First-principles data

1. Cd4BeTe5 (I-4): r²SCAN+rVV10 average phonon frequency of the Cd atoms 96 cm^-1, average phonon frequency of the Be atoms 405 cm^-1, average phonon frequency of the Te atoms 110 cm^-1
2. CdZn2Te3 (Cc, monoclinic): r²SCAN+rVV10 average phonon frequency of the Cd atoms 98 cm^-1, average phonon frequency of the Zn atoms 137 cm^-1, average phonon frequency of the Te atoms 114 cm^-1
3. Mg2Cr3VS8 (R-3m, rhombohedral): r2SCAN average phonon frequency of the Mg atoms 264 cm^-1, average phonon frequency of the Cr atoms 231 cm^-1, average phonon frequency of the V atoms 213 cm^-1, average phonon frequency of the S atoms 260 cm^-1
4. MgCrV(PO4)2F2 (P-1, triclinic): r²SCAN+U average phonon frequency of the Mg atoms 329 cm^-1, average phonon frequency of the Cr atoms 330 cm^-1, average phonon frequency of the V atoms 300 cm^-1, average phonon frequency of the P atoms 649 cm^-1, average phonon frequency of the O atoms 524 cm^-1, average phonon frequency of the F atoms 337 cm^-1
5. MgBeS2 (I-42d, tetragonal): r2SCAN average phonon frequency of the Mg atoms 267 cm^-1, average phonon frequency of the Be atoms 468 cm^-1, average phonon frequency of the S atoms 264 cm^-1
6. α-SrSiO3: r2SCAN average phonon frequency of the Sr atoms 138 cm^-1, average phonon frequency of the Si atoms 592 cm^-1, average phonon frequency of the O atoms 479 cm^-1
7. Ba3MgRu2O9 (P63/mmc): r2SCAN average phonon frequency of the Ba atoms 101 cm^-1, average phonon frequency of the Mg atoms 308 cm^-1, average phonon frequency of the Ru atoms 263 cm^-1, average phonon frequency of the O atoms 399 cm^-1
8. BaReH9 (Cmcm, orthorhombic): r2SCAN average phonon frequency of the Ba atoms 77 cm^-1, average phonon frequency of the Re atoms 126 cm^-1, average phonon frequency of the H atoms 1159 cm^-1
9. Mg2CoNb2O8 (C2/c, monoclinic): r²SCAN+U average phonon frequency of the Mg atoms 333 cm^-1, average phonon frequency of the Co atoms 194 cm^-1, average phonon frequency of the Nb atoms 256 cm^-1, average phonon frequency of the O atoms 448 cm^-1
10. Nd2CoMnO6 (P21/c, monoclinic): r²SCAN+U average phonon frequency of the Nd atoms 136 cm^-1, average phonon frequency of the Co atoms 232 cm^-1, average phonon frequency of the Mn atoms 346 cm^-1, average phonon frequency of the O atoms 412 cm^-1
11. Tm2CuB4O10 (P21/c, monoclinic): r2SCAN average phonon frequency of the Tm atoms 142 cm^-1, average phonon frequency of the Cu atoms 218 cm^-1, average phonon frequency of the B atoms 826 cm^-1, average phonon frequency of the O atoms 558 cm^-1
12. MnMoSe4 (P-6m2, hexagonal): r²SCAN+rVV10 average phonon frequency 188 cm^-1, Debye temperature from the mean lattice vibrational frequency 361 K, largest gap in the phonon spectrum 10 cm^-1, energy of zero-point lattice vibrations 35.0 meV per atom, cV(298 K) 0.297 J/(g K)
13. omeiite (OsAs2): r2SCAN average phonon frequency of the Os atoms 160 cm^-1, average phonon frequency of the As atoms 222 cm^-1
14. Ba5Ru2O9(O2) (C2/c): r2SCAN average phonon frequency of the Ba atoms 100 cm^-1, average phonon frequency of the Ru atoms 256 cm^-1, average phonon frequency of the O atoms 367 cm^-1
15. KV3O8 (P21/m, monoclinic): r2SCAN average phonon frequency of the K atoms 94 cm^-1, average phonon frequency of the V atoms 365 cm^-1, average phonon frequency of the O atoms 449 cm^-1
16. AgMnIn4S8 (R3m, rhombohedral): r2SCAN average phonon frequency 185 cm^-1, Debye temperature from the mean lattice vibrational frequency 354 K, energy of zero-point lattice vibrations 34.3 meV per atom, cV(298 K) 0.367 J/(g K)